* InV<sub>4</sub>Nb (F-43m, #216): DFT (r2SCAN) mean Bader effective charge Q<sub>B</sub> of Nb 0.37 e, mean Bader effective charge Q<sub>B</sub> of V 0.02 e, mean Bader effective charge Q<sub>B</sub> of In -0.45 e
* GaBiO<sub>3</sub> (R3c, #161), holes: HSE06+SOC maximum S²σ/τ at 300 K 32 ×10¹⁰ W/(m K² s), maximum S²σ/τ at 600 K 55 ×10¹⁰ W/(m K² s), maximum S²σ/τ at 900 K 61 ×10¹⁰ W/(m K² s)
* LaBi2O4Te (P4/mmm): DFT (r2SCAN) absolute value of the nuclear quadrupole coupling constant of bismuth 213 MHz, max. NQR freq. (Bi) 35.5 MHz, oxygen electric field gradient (V<sub>zz</sub>) 7.50 ×10²¹ V/m², η<sub>Q</sub>(O) 0.94, absolute value of the nuclear quadrupole coupling constant of oxygen 4.64 MHz, max. NQR freq. (O) 1.24 MHz
* Y<sub>3</sub>TaO<sub>7</sub>(110)/Cu<sub>2</sub>MgSiS<sub>4</sub>(010): r2SCAN+rVV10 separation work 1.09 J/m², minimum distance across the interface d<sub>min</sub> 2.01 Å, dipole potential step across the interface -1.44 eV